{"compound": "orthorhombic GdSeI", "space_group": "Pmmn", "method": "r2SCAN+rVV10", "hole density of states mass [m_e]": 1.6, "effective density of valence states at 300 K [per cm³]": 5.2e+19, "distance to the next valence band of its spin [eV]": 0.00}
{"compound": "monoclinic Cu₂SnI₄", "space_group": "C2/m", "method": "r2SCAN+rVV10", "hole density of states mass [m_e]": 1.6, "effective density of valence states at 300 K [per cm³]": 5.3e+19, "distance to the next valence band [eV]": 0.24}